Q: What does r²SCAN+rVV10 give for tetragonal Zr3GeO8 [I-42m, #121]?
A: The unit cell volume is 262.1 Å³ and the number of formula units Z is 2.

Q: What does DFT (PBE) give for tetragonal RbBa2CrTe4Br [I4/mcm, #140]?
A: The unit cell volume (Z = 4) is 1376 Å³.

Q: What does MACE-MPA-0 (machine-learned potential) give for rhombohedral Co3Ge2S2 [R-3m, #166]?
A: The unit cell volume (hexagonal axes) is 296.5 Å³ and the number of atoms in the cell is 21.

Q: What does DFT (PBEsol) give for trigonal TiRu2MoN4 [P-3m1, #164]?
A: The unit cell volume is 77.58 Å³, the number of formula units Z is 1 and the volume per atom is 9.697 Å³.

Task: estimate the DFT (PBEsol) result for hexagonal TaCrN2 [P-6, #174].
Answer: unit cell volume (Z = 3) 120.9 Å³

Q: What does HSE06 hybrid DFT give for Rb3CuC4 [I4/mmm]?
A: The unit cell volume is 479.8 Å³ and the number of atoms in the cell is 16.

Q: What does r2SCAN meta-GGA give for rhombohedral Y3Pd2 [R-3, #148]?
A: The unit cell volume (hexagonal axes, Z = 9) is 1104 Å³.

Task: estimate the GFN1-xTB (tight binding) result for wurtzite AlAs.
Answer: unit cell volume (Z = 2) 86.75 Å³